formula  space group  method  d$_{min}$(Ge–first shell) [angstrom]  longest Ge–neighbour distance in the first coordination sphere [angstrom]
monoclinic GeIBr$_{2}$  C2/m  HSE06+D3  2.295  2.493